According to r2SCAN+U+rVV10, CrFO(001) [Pmmn] (terminated by F over Cr) has a moment within spheres of topmost atoms (Cr) of 2.45 μB. At the r2SCAN level, the (001) surface of Cu3Nb2O8 [P-1] (ending in half a plane of Cu over O) shows a moment within spheres of topmost atoms (Cu) of 0.59 μB. At the r2SCAN+U level, K2NiO2(110) [I4/mmm] (terminated by K2NiO2 over K2NiO2) shows a moment within spheres of topmost atoms (Ni) of 1.36 μB.